Compound; Space group; Theory; Energy of the highest-frequency phonon mode [meV]
fluorite-type PtGa2; Fm-3m; PBEsol + SOC; 25
rock-salt NbC; Fm-3m; DFT-r2SCAN; 81
Hf2Ag; I4/mmm; DFT-r2SCAN; 21
HfMoP; P-62m; DFT-r2SCAN; 56
CaAg2; Imma; DFT-r2SCAN; 24
Pd5AlSi; P4/mmm; DFT-r2SCAN; 43
Hf3In; Pm-3m; PBEsol + SOC; 20